DFT results

We ran r2SCAN on Co1 Hf1 Ta1 (Fmmm) and found that its bare plasma frequency ωpl is 2.63 eV, its √⟨v_F²⟩ is 2.28 ×10⁵ m/s, its ρ0 × λ is 18.5 ×10⁻¹⁶ Ω m², its minimum plasma energy ħω_p is 2.29 eV, its highest plasma frequency ωp in any direction is 2.98 eV and its ρλ product along the best axis is 15.0 ×10⁻¹⁶ Ω m².
We ran r2SCAN on Cu2 Ga2 S3 Te1 (C2) (remark: signs depend on the cell's orientation) and found that its r43^ion is 0.78 pm/V, its r32^ion is 0.42 pm/V, its r63^ion is 0.51 pm/V, its r52^ion is 0.40 pm/V, its r41^ion is 0.33 pm/V and its r22^ion is 0.10 pm/V.
We ran r2SCAN on the 99Ru Mössbauer effect in Ru1 Sn3 Y1 (I4mm) and found that its Ru Mössbauer shift δ (w.r.t. Ru metal) is -0.49 mm/s, its ruthenium nuclear quadrupole coupling e²Qq is -0.07 mm/s, its Ru-site Vzz is -0.89 ×10²¹ V/m² and its η of the EFG at Ru is 0.00.
We ran r2SCAN on Pb2ZrTiO6 (PZT 50/50) (Cm) and found that its electron effective mass is 1.70 m_e.
When Cl2 O1 Ru1 (Immm) is calculated with r2SCAN+rVV10 and HSE06, the total (electronic + ionic) dielectric constant is 24.6.
When amorphous Be2La2O5 on Si3Ge is calculated with r2SCAN with hybrid band edges (remark: a learned potential made the glass; this method failed its lab check), the barrier height for electrons going from Si3Ge to Be2La2O5 is 2.441 eV and the barrier height for holes going from Si3Ge to Be2La2O5 is 2.543 eV.
When Sr0.5Pb0.5Sn0.5Ti0.5O3/BaSn0.75Ge0.25O3 on KNbO3(001) is calculated with a dielectric-dependent hybrid+SOC, the barrier height for holes going from Sr0.5Pb0.5Sn0.5Ti0.5O3 to BaSn0.75Ge0.25O3 is 0.976 eV, the calculated Eg(Sr0.5Pb0.5Sn0.5Ti0.5O3) is 3.814 eV and the calculated Eg(BaSn0.75Ge0.25O3) is 2.924 eV.
We ran r2SCAN on Al2 Ge2 Mg1 (P-3m1) and found that its minimum aluminum–germanium bond distance d_min is 2.51 Å and its minimum magnesium–germanium bond distance d_min is 2.88 Å.
When Au2 In1 La3 (P4/mmm) is calculated with r2SCAN, the bare plasma frequency ωpl is 4.04 eV, the √⟨v_F²⟩ is 4.95 ×10⁵ m/s, the ρ0 × λ is 16.6 ×10⁻¹⁶ Ω m², the minimum plasma energy ħω_p is 3.97 eV, the highest plasma frequency ωp in any direction is 4.17 eV and the ρλ product along the best axis is 15.4 ×10⁻¹⁶ Ω m².
We ran r2SCAN+rVV10 on As1 Ba1 F1 Se2 (P-1) and found that its E_above_hull is 0.0 meV/atom, its cohesion energy is 4.17 eV atom⁻¹ and its mass per unit volume is 4.98 g cm⁻³.
We ran r2SCAN on BaZn2(BO3)2 (P212121) and found that its largest ωLO among the polar modes is 1410 cm-1.
We ran r2SCAN on Hf1 Li2 N2 (R-3m) and found that its volume per atom is 10.1 A^3/atom.
When the (001) O3 Rh1 Sr2 surface (Immm) (O-terminated, with Sr beneath) is calculated with r2SCAN, the half the trace of the surface stress tensor (tensile positive) is 2.0 N/m.
We ran r2SCAN+rVV10 on Fd-3m Ge(110) on Pm-3m SrZrO3(100), fit 4 and found that its work per unit area to separate the interface into two free surfaces is 0.920 J/m², its minimum interfacial distance is 1.88 Å and its interfacial dipole energy is 1.93 eV.
When ML MoSe2 in contact with CuZn(110) is calculated with r2SCAN+rVV10, the unrelaxed separation energy per unit area is 0.707 J/m², the out-of-plane spacing between the 2D layer and the electrode is 2.615 Å, the contact work function is 4.821 eV and the E_vac(with sheet) − E_vac(without sheet) is -0.410 eV.
We ran r2SCAN+SOC on hole-type charge carriers in Ag1 Al1 O4 Si1 (I-4) (remark: The holes are so heavy that they may hop rather than move in bands, which the calculation assumes) and found that its thermoelectric power at 300 K and a carrier density of 1e+18 cm⁻³ is 792 μV K⁻¹, its thermoelectric power at 300 K and a carrier density of 1e+19 cm⁻³ is 594 μV K⁻¹, its thermoelectric power at 300 K and a carrier density of 1e+20 cm⁻³ is 396 μV K⁻¹ and its thermoelectric power at 300 K and a carrier density of 1e+21 cm⁻³ is 205 μV K⁻¹.
When N2 Nb1 Ti1 Zr2 (Amm2) is calculated with LAK (remark: doubtful: it includes the strain energy of another functional's geometry), the enthalpy of formation is -1.21 eV atom⁻¹.
We ran r2SCAN on the (321) Co1 Hf2 surface (I4/mcm) and found that its surface formation energy is 2.18 J/m².
When GdRu2B2 (Fddd) is calculated with r2SCAN, the compression modulus is 189 GPa.
When C5H9NO2 (P212121) is calculated with r2SCAN+rVV10, the elastic constant C44 is 10.5 GPa, the elastic constant C55 is 4.3 GPa and the elastic constant C66 is 9.5 GPa.
We ran r2SCAN on Ga3 Hf2 Zn3 (Pmmm) and found that its PDOS(EF) of hafnium 5d orbitals per eV per atom of Hf is 0.57, its PDOS(EF) of zinc 3d orbitals per eV per atom of Zn is 0.011, its PDOS(EF) of gallium 4s orbitals per eV per atom of Ga is 0.012 and its PDOS(EF) of gallium 4p orbitals per eV per atom of Ga is 0.14.
When Ir2 La2 Ni1 (C2/m) is calculated with PBEsol+DMFT, the largest local d moment surviving at long times in the paramagnet is 0.105 Bohr magnetons, the largest instantaneous d-shell moment m_inst is 1.046 Bohr magnetons and the quasiparticle mass renormalization is 1.190.
When Bi2Si2O7 (C2/m) (at 12 GPa) is calculated with r2SCAN, the lowest ω_opt(Γ) (< 0 if imaginary) is 70.16 cm-1, the mean clamped-ion dielectric constant is 4.197 and the n_avg (long-wavelength limit, mean over directions) is 2.049.
We ran PBEsol, with HSE06's band energies on Ba2 Ge1 S2 Se2 (Ama2) and found that its acoustic phonon contribution to electron resistivity (to the nearest 5%) is 5 %, its τm (electrons) is 10 fs, its electron mobility μe along the most favorable axis, from full electron–phonon matrix elements is 29 cm²/Vs, its magnitude of the thermoelectric power α for electron doping of 10¹⁸ cm⁻³ within that model is 410 μV K⁻¹, its conduction-band density-of-states mass from the HSE06 band structure is 0.61 m_e and its acoustic-phonon share of the inverse hole mobility 1/μh (nearest 5%) is 5 %.
We ran PBEsol+SOC on C6H18Cr2N12 (R-3) (at 1 GPa) and found that its largest local magnetic moment (spin contribution) is 2.905 Bohr magnetons and its largest absolute orbital contribution to an atom's magnetic moment is 0.024 Bohr magnetons.
When L21 Co2FeAl (-0.75% uniaxial strain along [111]) is calculated with r2SCAN (remark: without LO-TO splitting), the highest optical phonon frequency at Γ is 372 cm-1.
When Sn6As2TeSe3 (C2/m) is calculated with r2SCAN+rVV10, the minimum tin–arsenic bond distance d_min is 2.87 Å, the minimum tin–selenium bond distance d_min is 2.87 Å and the minimum tin–tellurium bond distance d_min is 3.05 Å.
We ran r2SCAN+rVV10 on Ag(111)/CaPtF6(01-12) (remark: this method failed a lab check: work of separation) and found that its work per unit area to separate the interface into two free surfaces is 1.37 J/m².
We ran r2SCAN on NiB (Pnma) and found that its Ni-site Vzz is 2.60 ×10²¹ V/m², its η of the EFG at Ni is 0.48, its size of the Ni NMR quadrupolar coupling CQ is 10.2 MHz, its max. NQR freq. (Ni) is 5.29 MHz, its B-site Vzz is -0.41 ×10²¹ V/m² and its η of the EFG at B is 0.67.
When Cu1 Hf1 Sc1 Zn1 (P4mm) is calculated with r2SCAN, the size of the Hf NMR quadrupolar coupling CQ is 809 MHz, the max. NQR freq. (Hf) is 173 MHz, the Cu-site Vzz is 0.41 ×10²¹ V/m², the η of the EFG at Cu is 0.00, the size of the Cu NMR quadrupolar coupling CQ is 2.20 MHz and the max. NQR freq. (Cu) is 1.10 MHz.
We ran r2SCAN+rVV10 on As2 Ba2 Sn1 (P21/c) and found that its compression modulus is 36 GPa.
We ran r2SCAN on In1 Li4 S8 Sc3 (R-3m) and found that its ⟨V_Bader⟩(Li) is 3.8 Å³, its ⟨V_Bader⟩(Sc) is 10.0 Å³, its ⟨V_Bader⟩(In) is 14.4 Å³ and its ⟨V_Bader⟩(S) is 28.9 Å³.